crystal  space group  functional  G [GPa]  Young's modulus of elasticity [GPa]
O1 Sc1 Zr3  Pm$\bar{3}$m  r²SCAN  63  160